Q: What does r²SCAN give for GaAgGe2O6 [C2/c, monoclinic]?
A: The bandgap pressure coefficient αP is -44.0 meV/GPa, the computed bandgap volume deformation potential αV is 2.24 eV and the bulk modulus is 50.9 GPa.

Q: What does r²SCAN give for LiLa3GeS7 [P63]?
A: The bandgap pressure coefficient αP is -23.7 meV/GPa, the computed bandgap volume deformation potential αV is 1.51 eV, the computed rate of change of the minimum vertical gap with the natural logarithm of volume is 0.63 eV and the bulk modulus is 63.9 GPa.

Task: estimate the r²SCAN result for Fe3Ca3N5 [P-1, triclinic].
Answer: bandgap pressure coefficient αP -19.5 meV/GPa, computed bandgap volume deformation potential αV 2.12 eV, computed rate of change of the minimum vertical gap with the natural logarithm of volume 2.06 eV, d(log moment)/d(log volume) 0.54 and bulk modulus 109 GPa

Task: estimate the r2SCAN+rVV10 result for Ba4GeSiS8 [Pmc2_1, orthorhombic].
Answer: bandgap pressure coefficient αP -3.2 meV/GPa, computed bandgap volume deformation potential αV 0.12 eV, computed rate of change of the minimum vertical gap with the natural logarithm of volume 0.17 eV and bulk modulus 38.8 GPa